Calculated properties

Task: estimate the DFT-r2SCAN result for V2Rh5Ge (space group #55).
Answer: number of 3d electrons per vanadium atom in filled states 3.7, barycentre of the filled part of the V 3d band referenced to the Fermi energy -2.53 eV, number of 4d electrons per rhodium atom in filled states 8.3, barycentre of the filled part of the Rh 4d band referenced to the Fermi energy -3.21 eV, number of 4s electrons per germanium atom in filled states 1.3 and barycentre of the filled part of the Ge 4s band referenced to the Fermi energy -10.16 eV

Q: What does DFT-r2SCAN give for Ca2LaNi4In2 (space group #12)?
A: The number of 5d electrons per lanthanum atom in filled states is 2.2, the barycentre of the filled part of the La 5d band referenced to the Fermi energy is -2.35 eV, the number of 4f electrons per lanthanum atom in filled states is 0.2, the barycentre of the filled part of the La 4f band referenced to the Fermi energy is -1.60 eV, the number of 3d electrons per nickel atom in filled states is 9.0 and the barycentre of the filled part of the Ni 3d band referenced to the Fermi energy is -1.59 eV.

Q: What does r²SCAN+rVV10 give for Bi3Te4O10Cl5 (space group #12)?
A: The number of 5p electrons per tellurium atom in filled states is 1.9, the VBM-referenced center of mass of the occupied Te 5p partial DOS is -4.71 eV, the number of 3p electrons per chlorine atom in filled states is 5.6, the VBM-referenced center of mass of the occupied Cl 3p partial DOS is -1.74 eV, the number of 2p electrons per oxygen atom in filled states is 5.0 and the VBM-referenced center of mass of the occupied O 2p partial DOS is -3.26 eV.

Task: estimate the DFT-r2SCAN result for Lu7Ni2Te2 (space group #44).
Answer: number of 5d electrons per lutetium atom in filled states 2.2, barycentre of the filled part of the Lu 5d band referenced to the Fermi energy -1.98 eV, number of 4f electrons per lutetium atom in filled states 14, barycentre of the filled part of the Lu 4f band referenced to the Fermi energy -5.12 eV, number of 3d electrons per nickel atom in filled states 8.8 and barycentre of the filled part of the Ni 3d band referenced to the Fermi energy -2.16 eV

Task: estimate the DFT-r2SCAN result for Eu(OH)Cl (space group #186).
Answer: number of 5d electrons per europium atom in filled states 0.8, VBM-referenced center of mass of the occupied Eu 5d partial DOS -6.16 eV, number of 4f electrons per europium atom in filled states 7.0, VBM-referenced center of mass of the occupied Eu 4f partial DOS -0.18 eV, number of 2p electrons per oxygen atom in filled states 4.9 and VBM-referenced center of mass of the occupied O 2p partial DOS -6.37 eV

Task: estimate the r²SCAN+rVV10 result for C14H14Zr (space group Cc).
Answer: number of 4d electrons per zirconium atom in filled states 2.6, VBM-referenced center of mass of the occupied Zr 4d partial DOS -2.09 eV, number of 2p electrons per carbon atom in filled states 3.1, VBM-referenced center of mass of the occupied C 2p partial DOS -5.24 eV, number of 1s electrons per hydrogen atom in filled states 0.7 and VBM-referenced center of mass of the occupied H 1s partial DOS -6.52 eV

Task: estimate the DFT-r2SCAN result for BaRh2Sn2 (space group #14).
Answer: number of 5p electrons per tin atom in filled states 2.8 and barycentre of the filled part of the Sn 5p band referenced to the Fermi energy -2.78 eV

Task: estimate the r²SCAN+rVV10 result for C25H31O2Rh (space group P1).
Answer: number of 4d electrons per rhodium atom in filled states 7.8, VBM-referenced center of mass of the occupied Rh 4d partial DOS -1.27 eV, number of 1s electrons per hydrogen atom in filled states 0.7, VBM-referenced center of mass of the occupied H 1s partial DOS -5.58 eV, number of 2p electrons per carbon atom in filled states 2.8 and VBM-referenced center of mass of the occupied C 2p partial DOS -5.16 eV

Q: What does DFT-r2SCAN give for La2RuRh3Ge4 (space group #115)?
A: The number of 4d electrons per rhodium atom in filled states is 8.3, the barycentre of the filled part of the Rh 4d band referenced to the Fermi energy is -3.04 eV, the number of 4s electrons per germanium atom in filled states is 1.3, the barycentre of the filled part of the Ge 4s band referenced to the Fermi energy is -9.36 eV, the number of 4p electrons per germanium atom in filled states is 2.7 and the barycentre of the filled part of the Ge 4p band referenced to the Fermi energy is -3.56 eV.

Q: What does r²SCAN+rVV10 give for C10H8CoN8O2 (space group #2)?
A: The number of 2p electrons per nitrogen atom in filled states is 3.2, the VBM-referenced center of mass of the occupied N 2p partial DOS is -4.83 eV, the number of 1s electrons per hydrogen atom in filled states is 0.6 and the VBM-referenced center of mass of the occupied H 1s partial DOS is -6.21 eV.

Q: What does DFT-r2SCAN give for Ba4Ca5 (space group I4/mmm)?
A: The number of 5p electrons per barium atom in filled states is 6.0 and the barycentre of the filled part of the Ba 5p band referenced to the Fermi energy is -14.50 eV.

Q: What does DFT-r2SCAN give for Hf2Ni4AlSi3 (space group #115)?
A: The number of 3p electrons per silicon atom in filled states is 3.1 and the barycentre of the filled part of the Si 3p band referenced to the Fermi energy is -4.08 eV.